NbW14Mo (Cmmm) by r2SCAN → mean Bader basin volume V_Bader of Nb 13.3 Å3, mean Bader basin volume V_Bader of W 16.3 Å3, mean Bader basin volume V_Bader of Mo 15.1 Å3
4H-stannic sulfide, shear strain of +1.8% between the [0001] and [1-100] directions by r²SCAN+D3(BJ) → lowest Γ-point phonon frequency excluding acoustic modes (imaginary reported as negative) 25.87 cm^-1